Calculated properties

Cu$_2$Ge$_2$Li$_3$ (R$\bar{3}$m) by r2SCAN => imaginary part of the interband dielectric function at 3 eV 9.2, imaginary part of the interband dielectric function at 5 eV 7.7
AlFeO$_3$ (Pnma) by r2SCAN+U => energy above the ground-state hull 74 meV per atom, volumetric mass density 4.89 g cm⁻³
Li2Pb3Br8 (C2/m) by r2SCAN+rVV10 => lithium electric field gradient (V$_{zz}$) 0.068 ×10²¹ V/m², Li quadrupolar asymmetry parameter η$_Q$ 0.52, unsigned quadrupole coupling constant (QCC) of Li 0.065 MHz, highest ν$_{NQR}$(Li) 0.034 MHz
ordered AlSb$_{0.5}$As$_{0.5}$ (P$\bar{4}$m2) by HSE06 => theoretical bandgap 1.33 eV